[r2SCAN] monoclinic Ir2SrSb2 (space group C2/m, #12): ε″ (interband, 0.5 eV) = 22, ε″ (interband, 0.75 eV) = 19, ε″ (interband, 1 eV) = 16, ε″ (interband, 1.25 eV) = 13, ε″ (interband, 1.5 eV) = 12, ε″ (interband, 2 eV) = 16
[r2SCAN] orthorhombic GaCuPtPd (space group Pmmm, #47): ε″ (interband, 3 eV) = 12, ε″ (interband, 5 eV) = 6.4
[r2SCAN+U] cubic CrMnSr2O6 (space group Fm-3m, #225): ε″ (interband, 0.5 eV) = 7.9, ε″ (interband, 0.75 eV) = 1.5, ε″ (interband, 1 eV) = 0.57, ε″ (interband, 1.25 eV) = 0.98, ε″ (interband, 1.5 eV) = 0.96, ε″ (interband, 2 eV) = 3.2
[r2SCAN] hexagonal RhSc6Te2 (space group P-62m, #189): ε″ (interband, 0.5 eV) = 59, ε″ (interband, 0.75 eV) = 38, ε″ (interband, 1 eV) = 30, ε″ (interband, 1.25 eV) = 28, ε″ (interband, 1.5 eV) = 22, ε″ (interband, 2 eV) = 13
[r2SCAN] orthorhombic RhMg2 (space group Cmcm, #63): ε″ (interband, 0.5 eV) = 20, ε″ (interband, 0.75 eV) = 22, ε″ (interband, 1 eV) = 35, ε″ (interband, 1.25 eV) = 31, ε″ (interband, 1.5 eV) = 27, ε″ (interband, 2 eV) = 15
[r2SCAN+rVV10] rhombohedral In2Se3 (space group R-3c, #167): ε″ (interband, 3 eV) = 13, ε″ (interband, 5 eV) = 12
[r2SCAN] orthorhombic NiZr2Sc (space group Cmcm, #63): ε″ (interband, 3 eV) = 14, ε″ (interband, 5 eV) = 7.8
[r2SCAN] orthorhombic RhZr3S (space group Cmcm, #63): ε″ (interband, 3 eV) = 11, ε″ (interband, 5 eV) = 8.6
[r2SCAN] rhombohedral Sc8P3Te4S (space group R-3m, #166): ε″ (interband, 3 eV) = 7.4, ε″ (interband, 5 eV) = 8.9
[r2SCAN] RhPtSb (space group F-43m): ε″ (interband, 3 eV) = 14, ε″ (interband, 5 eV) = 6.6
[r2SCAN] tetragonal SnPd4Mn3 (space group I4/mmm, #139): ε″ (interband, 3 eV) = 14, ε″ (interband, 5 eV) = 6.5
[r2SCAN] monoclinic Au4Sr3Si2 (space group C2/m, #12): ε″ (interband, 0.5 eV) = 65, ε″ (interband, 0.75 eV) = 58, ε″ (interband, 1 eV) = 44, ε″ (interband, 1.25 eV) = 23, ε″ (interband, 1.5 eV) = 18, ε″ (interband, 2 eV) = 14
[r2SCAN] orthorhombic Ru3NbTi4 (space group Pmmm, #47): ε″ (interband, 0.5 eV) = 76, ε″ (interband, 0.75 eV) = 43, ε″ (interband, 1 eV) = 23, ε″ (interband, 1.25 eV) = 20, ε″ (interband, 1.5 eV) = 29, ε″ (interband, 2 eV) = 34
[r2SCAN] tetragonal Co3Y2P4 (space group P-4m2, #115): ε″ (interband, 0.5 eV) = 51, ε″ (interband, 0.75 eV) = 39, ε″ (interband, 1 eV) = 23, ε″ (interband, 1.25 eV) = 18, ε″ (interband, 1.5 eV) = 17, ε″ (interband, 2 eV) = 15
[r2SCAN] CoCu (space group R-3m): ε″ (interband, 0.5 eV) = 75, ε″ (interband, 0.75 eV) = 45, ε″ (interband, 1 eV) = 36, ε″ (interband, 1.25 eV) = 20, ε″ (interband, 1.5 eV) = 18, ε″ (interband, 2 eV) = 18
[r2SCAN] triclinic Y4B3C4 (space group P-1, #2): ε″ (interband, 3 eV) = 7.8, ε″ (interband, 5 eV) = 5.4
[r2SCAN] monoclinic Zn2Sr3Si4 (space group C2/m, #12): ε″ (interband, 0.5 eV) = 15, ε″ (interband, 0.75 eV) = 15, ε″ (interband, 1 eV) = 17, ε″ (interband, 1.25 eV) = 11, ε″ (interband, 1.5 eV) = 8.9, ε″ (interband, 2 eV) = 12
[r2SCAN] CrIr3 (space group P63/mmc): ε″ (interband, 3 eV) = 32, ε″ (interband, 5 eV) = 9.3
[r2SCAN] tetragonal Hf5BN4 (space group I4/m, #87): ε″ (interband, 3 eV) = 5.4, ε″ (interband, 5 eV) = 7.3
[r2SCAN] tetragonal AlGa4Zn4 (space group I4/mmm, #139): ε″ (interband, 0.5 eV) = 215, ε″ (interband, 0.75 eV) = 89, ε″ (interband, 1 eV) = 46, ε″ (interband, 1.25 eV) = 33, ε″ (interband, 1.5 eV) = 31, ε″ (interband, 2 eV) = 28
[r2SCAN] trigonal AlBiAsO6 (space group P-31c, #163): ε″ (interband, 3 eV) = 2.8, ε″ (interband, 5 eV) = 0.85
[r2SCAN+rVV10] monoclinic Sn6As2Te3Se (space group C2/m, #12): ε″ (interband, 0.5 eV) = 43, ε″ (interband, 0.75 eV) = 11, ε″ (interband, 1 eV) = 8.2, ε″ (interband, 1.25 eV) = 25, ε″ (interband, 1.5 eV) = 64, ε″ (interband, 2 eV) = 45
[r2SCAN] tetragonal Cu2GdGe2 (space group I4/mmm, #139): ε″ (interband, 0.5 eV) = 21, ε″ (interband, 0.75 eV) = 24, ε″ (interband, 1 eV) = 33, ε″ (interband, 1.25 eV) = 29, ε″ (interband, 1.5 eV) = 20, ε″ (interband, 2 eV) = 17
[r2SCAN+rVV10] Y6SnAs2Te3 (space group C2/m): ε″ (interband, 0.5 eV) = 8.0, ε″ (interband, 0.75 eV) = 4.0, ε″ (interband, 1 eV) = 3.5, ε″ (interband, 1.25 eV) = 5.7, ε″ (interband, 1.5 eV) = 6.9, ε″ (interband, 2 eV) = 7.5
[r2SCAN+rVV10] rhombohedral BiSnAu2 (space group R3m, #160): ε″ (interband, 3 eV) = 8.4, ε″ (interband, 5 eV) = 4.5
[r2SCAN] cubic AgFe4Hf (space group F-43m, #216): ε″ (interband, 3 eV) = 13, ε″ (interband, 5 eV) = 8.7
[r2SCAN] tetragonal Pt4Pd8La (space group I4/mmm, #139): ε″ (interband, 0.5 eV) = 125, ε″ (interband, 0.75 eV) = 72, ε″ (interband, 1 eV) = 48, ε″ (interband, 1.25 eV) = 36, ε″ (interband, 1.5 eV) = 26, ε″ (interband, 2 eV) = 19
[r2SCAN+rVV10] trigonal NiSe2 (space group P-3m1, #164): ε″ (interband, 0.5 eV) = 37, ε″ (interband, 0.75 eV) = 40, ε″ (interband, 1 eV) = 32, ε″ (interband, 1.25 eV) = 34, ε″ (interband, 1.5 eV) = 29, ε″ (interband, 2 eV) = 24
[r2SCAN] tetragonal SnLaOS2 (space group P4/nmm, #129): ε″ (interband, 3 eV) = 4.4, ε″ (interband, 5 eV) = 6.1
[r2SCAN] tetragonal AlGaPd2Co2Mn2 (space group P-4m2, #115): ε″ (interband, 3 eV) = 12, ε″ (interband, 5 eV) = 6.5
[r2SCAN] monoclinic Al3Ag7La2 (space group P2/m, #10): ε″ (interband, 3 eV) = 7.6, ε″ (interband, 5 eV) = 6.6
[r2SCAN] C49 TiSi2 (space group Cmcm): ε″ (interband, 0.5 eV) = 23, ε″ (interband, 0.75 eV) = 22, ε″ (interband, 1 eV) = 23, ε″ (interband, 1.25 eV) = 26, ε″ (interband, 1.5 eV) = 28, ε″ (interband, 2 eV) = 24